Calculated properties

Formula & Space group & Case & Functional & Lattice thermal conductivity along the a axis [W/(m K)] & Lattice thermal conductivity along the b axis [W/(m K)] & κ$_L$,c [W/(m K)] \\
\hline
F1 In1 O5 Se2 & C222$_1$, orthorhombic & evaluated at temperature T = 300 K & DFT (r2SCAN) & 1.6 & 1.3 & 1.5 \\
B6 Fe1 O18 Sr6 Y1 & R$\bar{3}$, rhombohedral & evaluated at temperature T = 600 K & r2SCAN+U & 1.2 & 1.2 & 1.4 \\
Ca6 Se5 & C2/m, monoclinic & evaluated at temperature T = 300 K & r2SCAN+rVV10 & 7.2 & 6.8 & 7.2 \\